{"compound": "LaMgCrSnO₆", "space_group": "Pc, no. 7", "system": "119Sn Mössbauer parameters", "method": "r2SCAN meta-GGA", "isomer shift against CaSnO3 or SnO2 (Sn) [mm/s]": 0.16, "quadrupole splitting (Sn) [mm/s]": -0.23, "field gradient Vzz (Sn) [×10²¹ V/m²]": 2.69, "field gradient's asymmetry (Sn)": 0.42}
{"compound": "Au₄SnSb₂", "space_group": "C2/c, no. 15", "system": "119Sn Mössbauer parameters", "method": "r2SCAN meta-GGA", "isomer shift against CaSnO3 or SnO2 (Sn) [mm/s]": 2.51, "quadrupole splitting (Sn) [mm/s]": -1.15, "field gradient Vzz (Sn) [×10²¹ V/m²]": 13.2, "field gradient's asymmetry (Sn)": 0.52}
{"compound": "Ni₂SnTe₃", "space_group": "P-3m1, no. 164", "system": "119Sn Mössbauer parameters", "method": "r2SCAN+rVV10", "isomer shift against CaSnO3 or SnO2 (Sn) [mm/s]": 2.78, "quadrupole splitting (Sn) [mm/s]": -0.35, "field gradient Vzz (Sn) [×10²¹ V/m²]": 4.23, "field gradient's asymmetry (Sn)": 0.00}
{"compound": "Sn₂GeSe₃", "space_group": "Immm, no. 71", "system": "119Sn Mössbauer parameters", "method": "r2SCAN+rVV10", "isomer shift against CaSnO3 or SnO2 (Sn) [mm/s]": 3.64, "quadrupole splitting (Sn) [mm/s]": 0.11, "field gradient Vzz (Sn) [×10²¹ V/m²]": -1.27}
{"compound": "Sc₅GaSn₃", "space_group": "P6₃/mcm, no. 193", "system": "119Sn Mössbauer parameters", "method": "r2SCAN meta-GGA", "isomer shift against CaSnO3 or SnO2 (Sn) [mm/s]": 1.81, "quadrupole splitting (Sn) [mm/s]": -0.91, "field gradient Vzz (Sn) [×10²¹ V/m²]": 10.0, "field gradient's asymmetry (Sn)": 0.76}
{"compound": "In₂SnSe", "space_group": "I-42d, no. 122", "system": "119Sn Mössbauer parameters", "method": "r2SCAN+rVV10", "isomer shift against CaSnO3 or SnO2 (Sn) [mm/s]": 1.95, "quadrupole splitting (Sn) [mm/s]": 0.07, "field gradient Vzz (Sn) [×10²¹ V/m²]": -0.80, "field gradient's asymmetry (Sn)": 0.00}
{"compound": "YbRhSn", "space_group": "P-62m, no. 189", "system": "119Sn Mössbauer parameters", "method": "r2SCAN meta-GGA", "isomer shift against CaSnO3 or SnO2 (Sn) [mm/s]": 1.78, "quadrupole splitting (Sn) [mm/s]": -0.12, "field gradient Vzz (Sn) [×10²¹ V/m²]": 1.45, "field gradient's asymmetry (Sn)": 0.42}
{"compound": "CdFeSnO₄", "space_group": "Imma, no. 74", "system": "119Sn Mössbauer parameters", "method": "r2SCAN meta-GGA", "isomer shift against CaSnO3 or SnO2 (Sn) [mm/s]": 0.38, "quadrupole splitting (Sn) [mm/s]": 0.78, "field gradient Vzz (Sn) [×10²¹ V/m²]": 8.21, "field gradient's asymmetry (Sn)": 0.98}
{"compound": "LaPdAgSn2", "space_group": "I-4m2", "system": "119Sn Mössbauer spectrum", "method": "r2SCAN meta-GGA", "isomer shift against CaSnO3 or SnO2 (Sn) [mm/s]": 1.76, "quadrupole splitting (Sn) [mm/s]": -0.82, "field gradient Vzz (Sn) [×10²¹ V/m²]": 9.77, "field gradient's asymmetry (Sn)": 0.22}
{"compound": "Cu2HgSnTe2Se2", "space_group": "Fmm2", "system": "119Sn Mössbauer spectrum", "method": "r2SCAN+rVV10", "isomer shift against CaSnO3 or SnO2 (Sn) [mm/s]": 2.01, "quadrupole splitting (Sn) [mm/s]": -0.21, "field gradient Vzz (Sn) [×10²¹ V/m²]": 2.50, "field gradient's asymmetry (Sn)": 0.02}
{"compound": "Mg₅Au₄Sn", "space_group": "P4/mmm, no. 123", "system": "119Sn Mössbauer parameters", "method": "r2SCAN meta-GGA", "isomer shift against CaSnO3 or SnO2 (Sn) [mm/s]": 2.50, "quadrupole splitting (Sn) [mm/s]": 0.46, "field gradient Vzz (Sn) [×10²¹ V/m²]": -5.50, "field gradient's asymmetry (Sn)": 0.00}
{"compound": "MgAg₃Sn", "space_group": "Cmcm, no. 63", "system": "119Sn Mössbauer parameters", "method": "r2SCAN meta-GGA", "isomer shift against CaSnO3 or SnO2 (Sn) [mm/s]": 2.03, "quadrupole splitting (Sn) [mm/s]": -0.59, "field gradient Vzz (Sn) [×10²¹ V/m²]": 7.15, "field gradient's asymmetry (Sn)": 0.04}
{"compound": "Li₂ZnSnTe₄", "space_group": "Pc, no. 7", "system": "119Sn Mössbauer parameters", "method": "r2SCAN+rVV10", "isomer shift against CaSnO3 or SnO2 (Sn) [mm/s]": 1.79, "quadrupole splitting (Sn) [mm/s]": -0.08, "field gradient Vzz (Sn) [×10²¹ V/m²]": 0.99, "field gradient's asymmetry (Sn)": 0.25}
{"compound": "SnGe₂As₃", "space_group": "C2/m, no. 12", "system": "119Sn Mössbauer parameters", "method": "r2SCAN+rVV10", "isomer shift against CaSnO3 or SnO2 (Sn) [mm/s]": 1.89, "quadrupole splitting (Sn) [mm/s]": 0.49, "field gradient Vzz (Sn) [×10²¹ V/m²]": -5.31, "field gradient's asymmetry (Sn)": 0.82}
{"compound": "La₅Sn₃", "space_group": "P6₃/mcm, no. 193", "system": "119Sn Mössbauer parameters", "method": "r2SCAN meta-GGA", "isomer shift against CaSnO3 or SnO2 (Sn) [mm/s]": 1.88, "quadrupole splitting (Sn) [mm/s]": -0.71, "field gradient Vzz (Sn) [×10²¹ V/m²]": 8.42, "field gradient's asymmetry (Sn)": 0.31}
{"compound": "ScZr₃Sn", "space_group": "P-1, no. 2", "system": "119Sn Mössbauer parameters", "method": "r2SCAN meta-GGA", "isomer shift against CaSnO3 or SnO2 (Sn) [mm/s]": 1.61, "quadrupole splitting (Sn) [mm/s]": 0.43, "field gradient Vzz (Sn) [×10²¹ V/m²]": -4.78, "field gradient's asymmetry (Sn)": 0.70}
{"compound": "Ag6Ga2Sn", "space_group": "C2/c", "system": "119Sn Mössbauer spectrum", "method": "r2SCAN meta-GGA", "isomer shift against CaSnO3 or SnO2 (Sn) [mm/s]": 2.31, "quadrupole splitting (Sn) [mm/s]": 0.88, "field gradient Vzz (Sn) [×10²¹ V/m²]": -9.48, "field gradient's asymmetry (Sn)": 0.87}
{"compound": "Mg₂InSn₂", "space_group": "P4/mbm, no. 127", "system": "119Sn Mössbauer parameters", "method": "r2SCAN meta-GGA", "isomer shift against CaSnO3 or SnO2 (Sn) [mm/s]": 2.28, "quadrupole splitting (Sn) [mm/s]": -1.04, "field gradient Vzz (Sn) [×10²¹ V/m²]": 11.3, "field gradient's asymmetry (Sn)": 0.81}
{"compound": "GdSn3", "space_group": "Pm-3m", "system": "119Sn Mössbauer spectrum", "method": "r2SCAN meta-GGA", "isomer shift against CaSnO3 or SnO2 (Sn) [mm/s]": 2.47, "quadrupole splitting (Sn) [mm/s]": -1.31, "field gradient Vzz (Sn) [×10²¹ V/m²]": 15.9, "field gradient's asymmetry (Sn)": 0.01}
{"compound": "YMgSn2", "space_group": "P4/mmm", "system": "119Sn Mössbauer spectrum", "method": "r2SCAN meta-GGA", "isomer shift against CaSnO3 or SnO2 (Sn) [mm/s]": 2.22, "quadrupole splitting (Sn) [mm/s]": 1.61, "field gradient Vzz (Sn) [×10²¹ V/m²]": -17.0, "field gradient's asymmetry (Sn)": 0.95}
{"compound": "Y12Cu5Sn", "space_group": "Immm", "system": "119Sn Mössbauer spectrum", "method": "r2SCAN meta-GGA", "isomer shift against CaSnO3 or SnO2 (Sn) [mm/s]": 1.67, "quadrupole splitting (Sn) [mm/s]": -0.45, "field gradient Vzz (Sn) [×10²¹ V/m²]": 5.02, "field gradient's asymmetry (Sn)": 0.74}
{"compound": "Y₃RhPt₂InSn₂", "space_group": "Amm2, no. 38", "system": "119Sn Mössbauer parameters", "method": "r2SCAN meta-GGA", "isomer shift against CaSnO3 or SnO2 (Sn) [mm/s]": 1.68, "quadrupole splitting (Sn) [mm/s]": 0.24, "field gradient Vzz (Sn) [×10²¹ V/m²]": -2.83, "field gradient's asymmetry (Sn)": 0.17}
{"compound": "SnGe₄O₉", "space_group": "C2, no. 5", "system": "119Sn Mössbauer parameters", "method": "r2SCAN meta-GGA", "isomer shift against CaSnO3 or SnO2 (Sn) [mm/s]": 4.08, "quadrupole splitting (Sn) [mm/s]": 1.38, "field gradient Vzz (Sn) [×10²¹ V/m²]": -16.2, "field gradient's asymmetry (Sn)": 0.38}
{"compound": "SrSnSi3O9", "space_group": "P-6c2", "system": "119Sn Mössbauer spectrum", "method": "r2SCAN meta-GGA", "isomer shift against CaSnO3 or SnO2 (Sn) [mm/s]": -0.16, "quadrupole splitting (Sn) [mm/s]": 0.02, "field gradient Vzz (Sn) [×10²¹ V/m²]": -0.20, "field gradient's asymmetry (Sn)": 0.00}